According to DFT-r2SCAN, Ti₃Ni₂RhGa₃ [P-62m] has a quadrupole coupling size (Ni) of 15.2 MHz, a highest NQR line (Ni) of 7.62 MHz, a field gradient Vzz (Rh) of 9.31 ×10²¹ V/m², a field gradient's asymmetry (Rh) of 0.00, a field gradient Vzz (Ga) of 6.99 ×10²¹ V/m² and a field gradient's asymmetry (Ga) of 0.21. According to DFT-HSE06, Al on B's site in Ba8Al10O5(BO3)12 [P-1] (site 2i at 0.4 0.72 0.65) has a transition level above valence band (0/-2) of 5.80 eV and a transition level below conduction band (0/-2) of 0.45 eV. At the r2SCAN+rVV10 level, Sc₆Mg₅Hg [Cmmm] shows a shear modulus of 34 GPa and a Young's modulus of 85 GPa. According to DFT-r2SCAN, Mg₃La deposited on SiGe(100) has an interface energy of -0.35 J/m². At the DFT-HSE06 level, Tl2Ag2Se3S [C2] shows a theoretical band gap of 0.15 eV. At the r2SCAN+rVV10 and r2SCAN level, ordered GeTe₀.₈₇₅Se₀.₁₂₅ [R3m] shows a mean electronic permittivity of 34.89. According to DFT-HSE06, Na3LiTh2S6 [C2/m] has a volume of 23.8 Å³ per atom. According to r2SCAN+SOC, holes in GaTe [R3m] (remark: The undoped crystal's own electrons and holes change the coefficient by 10 μV/K or more up to 10¹⁸ per cm³ at 600 K and up to 10¹⁹ at 900 K, and the second set's often at heavier doping and lower temperature too. Those values hang on the gap, and on giving electrons and holes the same relaxation time. r2SCAN usually makes a gap too narrow. HSE06 gives these bands a gap of 0.87 eV) has a highest power factor over relaxation time (300 K) of 3.0 ×10¹⁰ W/(m K² s), a highest power factor over relaxation time (600 K) of 8.2 ×10¹⁰ W/(m K² s) and a highest power factor over relaxation time (900 K) of 15 ×10¹⁰ W/(m K² s). According to DFT-r2SCAN, Y₂Rh₂Al₃ [C2/m] has a mean Bader basin volume (Y) of 16.1 Å³, a mean Bader basin volume (Rh) of 31.4 Å³ and a mean Bader basin volume (Al) of 12.7 Å³. According to r2SCAN+SOC, electron carriers in K₂SiAs₂ [Ibam] has a Seebeck coefficient at 300 K (doping 1e+18 per cm³) of -545 μV/K, a Seebeck coefficient at 300 K (doping 1e+19 per cm³) of -348 μV/K, a Seebeck coefficient at 300 K (doping 1e+20 per cm³) of -165 μV/K and a Seebeck coefficient at 300 K (doping 1e+21 per cm³) of -57 μV/K. According to r2SCAN+SOC, Hf₂CoRh [P4/mmm] has a magnetic anisotropy constant of -0.52 MJ/m³, a magnetic anisotropy energy of -0.22 meV per magnetic atom and a spin magnetisation of 0.26 T. At the r2SCAN+U+rVV10 level, V₂O₃F₃ [Cm] shows an elastic constant (C46) of -1.7 GPa. According to DFT-r2SCAN, ScWCr [Imma] has a field gradient Vzz (Sc) of -1.17 ×10²¹ V/m², a field gradient's asymmetry (Sc) of 0.25, a quadrupole coupling size (Sc) of 6.21 MHz, a highest NQR line (Sc) of 1.32 MHz, a field gradient Vzz (W) of 7.44 ×10²¹ V/m² and a field gradient's asymmetry (W) of 0.40. At the DFT-r2SCAN level, B₁₁C₃N₁₀ [P-6m2] shows a net moment of 0.00 μB per atom. At the DFT-r2SCAN level, CaIr₂Zn₂B [P4/mmm] shows a mean interband ε2 from 800 to 2500 nm of 14. At the DFT-r2SCAN level, beta-Li3PO4 [Pmn21] (at 600 K) shows a lattice thermal conductivity within one 100 nm grain (a) of 5.7 W/(m K), a lattice thermal conductivity within one 100 nm grain (b) of 4.5 W/(m K) and a lattice thermal conductivity within one 100 nm grain (c) of 6.9 W/(m K).